DFT-HSE06 predicts that the (Ni_{i}–Ge_{Si}) defect complex in diamond cubic Si (remark: Ge_Si–Ni_i(0) is lower with its parts further apart) has a net spin moment (charge 0) of 0 μB.

DFT-HSE06 predicts that Mg on Al's site next to a vacancy of Al in rhombohedral LaAlO3 [R-3c] (remark: the host may rearrange around Mg_Al–v_Al(+2); a level of Mg_Al–v_Al may be missing; another spin is within 0.1 eV) has a net spin moment (charge +2) of 4 μB.

DFT-HSE06 gives the (V_{As}–Be_{Ga}) defect complex in zinc-blende GaAs [F-43m] a net spin moment (charge +2) of 0 μB and a net spin moment (charge 0) of 0 μB.

DFT-HSE06 predicts that the (Cl_{Se}–Cl_{Se}) defect complex in zinc-blende ZnSe (remark: the host may rearrange around Cl_Se–Cl_Se(0)) has a net spin moment (charge 0) of 0 μB.

DFT-HSE06 gives the (V_{O}–Cl_{O}) defect complex in wurtzite ZnO a net spin moment (charge +3) of 0 μB and a net spin moment (charge +1) of 0 μB.

DFT-HSE06 predicts that the (N_{O}–Cl_{O}) defect complex in cuprite (Cu2O) (remark: Cl_O–N_O(-1) has rearranged away from the named sites; Cl_O–N_O can rearrange into a lower defect) has a net spin moment (charge -1) of 1 μB.

DFT-HSE06 gives the (Ta_{Hf}–Si_{Hf}) defect complex in monoclinic HfO2 (remark: some electrons of Si_Hf–Ta_Hf(-2) may be the host's own) a net spin moment (charge -2) of 1 μB.

DFT-HSE06 predicts that Se_{P} in zinc-blende InP has a net spin moment (charge +1) of 0 μB.

DFT-HSE06 gives Zr_{Y} in cubic Y2O3 [Ia-3] a net spin moment (charge +1) of 0 μB, a net spin moment (charge 0) of 1 μB and a net spin moment (charge -1) of 0 μB.

DFT-HSE06 predicts that the (V_{O}–F_{O}) defect complex in m-ZrO2 has a net spin moment (charge +3) of 0 μB, a net spin moment (charge +2) of 1 μB, a net spin moment (charge +1) of 0 μB, a net spin moment (charge 0) of 1 μB and a net spin moment (charge -1) of 0 μB.

DFT-HSE06 predicts that Sc on Si's site next to a vacancy of Si in 4H-SiC [P63mc] (remark: Sc_Si–v_Si(-4) may not be converged; Sc_Si–v_Si can rearrange into a lower defect) has a net spin moment (charge -4) of 1 μB.

DFT-HSE06 predicts that Mg_{Si} in alpha-quartz SiO2 has a net spin moment (charge -1) of 1 μB and a net spin moment (charge -2) of 0 μB.

DFT-HSE06 gives interstitial H in rutile SnO2 [P42/mnm] a net spin moment (charge +1) of 0 μB.

DFT-HSE06 gives the (Zn_{Al}–Ga_{Al}) defect complex in alpha-Al2O3 [R-3c] a net spin moment (charge +1) of 2 μB, a net spin moment (charge 0) of 1 μB and a net spin moment (charge -1) of 0 μB.